| Crystal | Space group | Theory | Resistivity from phonons at 300 K (in the basal plane) [μΩ cm] | Resistivity from phonons at 300 K (along c) [μΩ cm] | Electron-phonon coupling constant λ | Electrons' mean free path at 300 K [nm] |
|---|---|---|---|---|---|---|
| Nb3In | P4/mmm | PBEsol | 22.37 | 35.65 | 0.358 | 6.155 |